Simulation summary

Compound	Symmetry	Method	Magnetic moment per formula unit [μB]
trigonal rubidium hexafluoroplatinate(IV)	#164	r2SCAN meta-GGA	0.00